{"formula": "Na5TlO4", "sg": "Pbca", "xc": "r²SCAN", "formation enthalpy [eV per atom]": -1.34}
{"formula": "BaNb2F6", "sg": "P-31m", "xc": "HSE06", "volume [Å³/atom]": 15.1}
{"formula": "C13H11ClCuN3", "sg": "Cmc21", "case": "H vacancy, site 8b at 0.1 0.19 0.55, in equilibrium with the phases into which the crystal would decompose", "xc": "r2SCAN+rVV10 with HSE06 band edges", "remark": "further charges may be stable", "charge-state -1 formation energy (E_F at the VB maximum) [eV]": 3.24}
{"formula": "Y₃In₁₁", "sg": "Immm", "xc": "r²SCAN", "volume [Å³/atom]": 25.9}
{"formula": "TiTe₃(101̄) surface", "sg": "P2₁/m", "xc": "r2SCAN+rVV10", "E_surf [J m-2]": 0.25}
{"formula": "SiO2", "sg": "C2221", "case": "+1.5% uniaxial strain along [001]", "xc": "r2SCAN+D3(BJ)", "lowest optical phonon frequency at Γ (imaginary shown as negative) [cm⁻¹]": 53.73, "mean clamped-ion dielectric constant": 2.176, "long-wavelength refractive index n_∞ averaged over polarisation directions": 1.475, "observed": "unstrained SiO2 (phase not stated): electronic permittivity 2.3 (square of refractive index); unstrained SiO2 (quartz, P3121): refractive index 1.544 (at 589 nm, birefringent)"}
{"formula": "Al4SnO7", "sg": "Pmn21", "case": "Si on Al's site, site 4b at 0.12 0.17 0, in the growth that favours it most", "xc": "r2SCAN with HSE06 band edges", "charge-state +1 formation energy (E_F at the VB maximum) [eV]": -1.98, "charge-state 0 formation energy (E_F at the VB maximum) [eV]": 1.87, "charge-state -1 formation energy (E_F at the VB maximum) [eV]": 6.72}
{"formula": "L12 TiAl₃", "xc": "r²SCAN", "interband imaginary permittivity ε″ at 3 eV": 18, "interband imaginary permittivity ε″ at 5 eV": 16}
{"formula": "IrHBr₄", "sg": "C2/c", "xc": "r2SCAN+rVV10 shifted to the HSE06 gap", "n_b(589 nm)": 2.11, "refractive index n at 28° from [100] (λ = 589 nm)": 2.19, "n(589 nm) at 33° from c": 2.32}
{"formula": "Pm-3n Nb3Ge(111) on Fm-3m Rh(111)", "xc": "r2SCAN+rVV10", "work of separation (WoS) [J m-2]": 4.68, "d_min (film–substrate) [Å]": 2.47, "ΔΦ (Nb₃Ge relative to Rh) [eV]": -1.56}
{"formula": "CeOs2Si2", "sg": "I4/mmm", "xc": "r²SCAN", "interband imaginary permittivity ε″ at 0.5 eV": 44, "interband imaginary permittivity ε″ at 0.75 eV": 33, "interband imaginary permittivity ε″ at 1 eV": 43, "interband imaginary permittivity ε″ at 1.25 eV": 28, "interband imaginary permittivity ε″ at 1.5 eV": 19, "interband imaginary permittivity ε″ at 2 eV": 15}
{"formula": "La3Pt2Cu4", "sg": "C2/m", "xc": "r²SCAN", "Bader partial charge averaged over La sites [e]": 1.55, "Bader partial charge averaged over Pt sites [e]": -1.42, "Bader partial charge averaged over Cu sites [e]": -0.46}
{"formula": "NbV2Rh", "sg": "Ama2", "xc": "r²SCAN", "modulus of elasticity in shear [GPa]": 102, "Young's modulus [GPa]": 266, "ν": 0.30, "volumetric mass density [g/cm^3]": 8.43, "K [GPa]": 223, "Ranganathan–Ostoja-Starzewski anisotropy index": 0.39}
{"formula": "Ti₅MoFe₆", "sg": "Immm", "case": "+2.4% axial strain in the [100] direction", "xc": "SevenNet-0 (machine-learned potential)", "remark": "doubtful: it relaxed to a cell whose proportions differ from the given one's by over 8%", "elastic strain energy [meV atom⁻¹]": 2.748, "uniaxial normal stress (compression negative) [GPa]": 3.229}
{"formula": "Cd₂Hg₄S₃Se₃", "sg": "Cm", "case": "-2.4% biaxial (100) strain at constant perpendicular cell length", "xc": "HSE06", "calculated direct gap E_g,dir [eV]": 0.643}
{"formula": "MnPtNi₂", "sg": "P4/mmm", "xc": "PBEsol+SOC", "average DOS within approximately ±0.2 eV of the Fermi level [states/eV per atom]": 1.054, "largest single-site spin moment (m_max) [μ_B]": 3.265, "max. abs. orbital moment on a single atom [μ_B]": 0.073}
{"formula": "Hf₃Sn", "sg": "Cmcm", "xc": "r²SCAN", "volume [Å³/atom]": 21.5}
{"formula": "ordered CuIn₀.₅Al₀.₅Se₂", "sg": "I4̄2m", "xc": "r²SCAN", "root-mean-square displacement of copper along the c axis at 298 K [Å]": 0.140, "√⟨u_⊥c²⟩ of Cu at 298 K [Å]": 0.133, "root-mean-square displacement of indium along the c axis at 298 K [Å]": 0.111, "√⟨u_⊥c²⟩ of In at 298 K [Å]": 0.106, "root-mean-square displacement of aluminum along the c axis at 298 K [Å]": 0.099, "√⟨u_⊥c²⟩ of Al at 298 K [Å]": 0.099}
{"formula": "Ba₂AuZnN", "sg": "P2₁/m", "xc": "r2SCAN+rVV10", "Bader partial charge averaged over Ba sites [e]": 1.29, "Bader partial charge averaged over Au sites [e]": -1.19, "Bader partial charge averaged over Zn sites [e]": 0.29, "Bader partial charge averaged over N sites [e]": -1.67}
{"formula": "Ti3Rh2CoAl3", "sg": "P-62m", "xc": "mBEEF", "formation enthalpy [eV per atom]": -0.79}
{"formula": "Sc₃Zr₂TiN₆", "sg": "C2/m", "xc": "r²SCAN", "principal component of the electric field gradient at the zirconium site [×10²¹ V/m²]": -0.60, "zirconium electric field gradient (EFG) asymmetry parameter": 0.91, "Zr quadrupolar coupling magnitude [MHz]": 2.57, "highest zero-field quadrupole resonance frequency of the Zr nuclei [MHz]": 0.690, "principal component of the electric field gradient at the titanium site [×10²¹ V/m²]": -0.97, "titanium electric field gradient (EFG) asymmetry parameter": 0.49}
{"formula": "R-3m Bi4Se3(0001) on P63mc MoN(11-20)", "xc": "r2SCAN+rVV10", "work of separation (WoS) [J m-2]": 1.70, "d_min (film–substrate) [Å]": 2.39, "ΔΦ (Bi₄Se₃ relative to MoN) [eV]": 0.923}
{"formula": "CaV₂O₆", "sg": "C2/m", "case": "O vacancy (Vac_O), Wyckoff site 4i, x = 0.09, y = 0, z = 0.73", "xc": "r2SCAN with HSE06 band edges", "remark": "further charges may be stable", "number of unpaired electrons (q = +2)": 0.00, "number of unpaired electrons (q = +1)": 1, "number of unpaired electrons (q = 0)": 0.00}
{"formula": "TiP₃TeO₁₂", "sg": "R3c", "xc": "r²SCAN", "D(E_F) with spin-orbit interaction [per eV per atom]": 0.09}